Computed values

| Formula | Theory | Remark | Result |
|---|---|---|---|
| cubic GeTe(110) on a tetragonal Pr2O2Te(103) substrate | r2SCAN+rVV10 | - | work of separation 0.50 J/m²; closest atomic contact across the interface 2.84 Å; interface dipole Δ 0.63 eV |
| Pm-3m YMg(100) on I41/amd BaCu2O2(001) | r2SCAN+rVV10 | this method failed a lab check: work of separation | work of separation 2.96 J/m² |